compound  space group  functional  result
monoclinic AlInP₂  Cm  PBEsol  unit cell volume 546.3 Å³; number of atoms in the cell 24
D019 Co₃Pt  P6₃/mmc  r2SCAN  unit cell volume (Z = 2) 95.92 Å³
tetragonal BrPS₂Zn₄  I4̄  r2SCAN  volume of the unit cell (16 atoms) 339.8 Å³; volume per atom 21.24 Å³
PbO  P4/nmm  HSE06+D3  unit-cell volume (Z = 2) 82.36 Å³; volume per atom 20.59 Å³
CdI2-type titanium(II) chloride  -  optB88-vdW  cell volume V 61.56 Å³; number of formula units Z 1
orthorhombic CaPb₂Te₃  Immm  LDA  unit cell volume (12 atoms) 387.5 Å³
rhombohedral Cs₂Nb₃O₁₂Re  R3m  r2SCAN  conventional cell volume (hexagonal axes) 862.4 Å³; number of atoms in the cell 54
HfTi3N4  P4/mmm  MACE-MPA-0 (machine-learned potential)  conventional cell volume 81.88 Å³; number of formula units Z 1
tetragonal CoCu₂PbSe₄  I4̄2m  r2SCAN  volume of the conventional unit cell 373.3 Å³; number of formula units Z 2; volume per atom 23.33 Å³
orthorhombic O₅SeTlV  Pna2₁  r2SCAN  unit cell volume 490.2 Å³; number of atoms in the cell 32
AsF5  P63/mmc  rev-vdW-DF2  unit cell volume (12 atoms) 174.7 Å³
Ag6SbPTe6  R3m  r2SCAN  cell volume (hexagonal axes) 1208 Å³; number of formula units Z 3; volume per atom 28.76 Å³
hexagonal AlSc₂Zn₃  P6₃/mmc  PBEsol  volume of the unit cell 198.1 Å³; number of formula units Z 2
GdGa3(BO3)4  R32  r2SCAN  volume of the conventional unit cell (hexagonal axes, Z = 3) 579.6 Å³
trigonal Cr₅La₃O₁₄Si  P3  PBE+U  volume of the conventional unit cell 305.2 Å³; number of formula units Z 1; volume per atom 13.27 Å³
cubic AcCoO₃  Pm3̄m  r2SCAN  volume of the conventional unit cell (5 atoms) 59.25 Å³